NaTlPu2Cl8 (P2/m) / r2SCAN+U / mean Bader charge (Na) 0.90 e / mean Bader charge (Tl) 0.77 e / mean Bader charge (Pu) 2.08 e / mean Bader charge (Cl) -0.73 e
Pt6FeCr (P4/mmm) / DFT-LDA / formation energy -0.1 eV/atom
MoSnHfO6 (P4_2nm) / r2SCAN meta-GGA / density 7.47 g/cm³
Mo6PtNi2 (P-3m1) / EAM (force field) / volume 16 Å³/atom